First-principles data

compound  space group  case  theory  result
Mn3Ru2CoAs3  Amm2  -  MACE-MPA-0 (machine-learned potential)  cell volume per atom 14 Å^3/atom
neptunium arsenide NpAs  Fm-3m  -  r2SCAN  spontaneous magnetization 0.87 T
SrSi7P10  P1  Co_Sr center, under the most favorable growth conditions for the defect  r2SCAN with HSE06 band edges  E_f(q = +3, EF = E_VBM) 3.43 eV; E_f(q = +2, EF = E_VBM) 2.79 eV; E_f(q = +1, EF = E_VBM) 2.88 eV; E_f(q = 0, EF = E_VBM) 3.20 eV; E_f(q = -1, EF = E_VBM) 4.11 eV
intermetallic ZrZnGa2(212) surface  P4/mmm  -  r2SCAN  surface energy σ 1.5 J/m²